First-principles data

Rb3KAu2Sb2 [No. 6] by r2SCAN+rVV10 → average Bader volume of Rb 30.5 Å3, average Bader volume of K 24.6 Å3, average Bader volume of Au 36.4 Å3, average Bader volume of Sb 48.1 Å3